First-principles data

GGA-PBEsol gives RbBa2TaO5 (Immm, no. 71) (-0.8% (010) biaxial strain) (remark: doubtful: two programs disagree under PBEsol) an ε(0) of 26.3.

r²SCAN predicts that Na3Mg(CO3)(PO4) (P21/m) has an ε(0) of 6.4.

r2SCAN+U and HSE06 gives NiVF6 (P-1, no. 2) an ε(0) of 6.4.

GGA-PBEsol gives Sr5MgSe5S (Cm, no. 8) an ε(0) of 17.0.